## SnAu2Sc2 [P4/mbm], (100) facet
r2SCAN+rVV10 results
WF: 4.4 eV

## Ruddlesden-Popper Cu2K3F7, (101) facet, top layer K, then F, K and F
r2SCAN meta-GGA results
WF: 2.8 eV

## Sn4RhNi [P4/mmm], (100) facet, no spin
r2SCAN meta-GGA results
WF: 4.5 eV

## ScAuSi [P-6m2], (11-20) surface, 4.2 Å film
DFT (PBEsol) results
WF: 4.5 eV

## Cr2As [P4/nmm], (001) facet, 6.2 Å film
TASK results
remark: doubtful
WF: 3.5 eV

## L12 In3Y, (110) facet, top layer 2 In, then YIn
r2SCAN meta-GGA results
WF: 4.0 eV